First-principles data

tetragonal AgIrYCa in #99 by r²SCAN => total magnetic moment 0.17 μB/formula unit
rhombohedral FeCaO3 in #167 by r2SCAN+U => total magnetic moment 4.0 μB/formula unit